DFT results

When the (001) surface of α-Ta5Si3 (I4/mcm) (slab: large) is calculated with DFT (r2SCAN), the nitrogen adsorption energy calculated with the r²SCAN functional is -3.33 eV.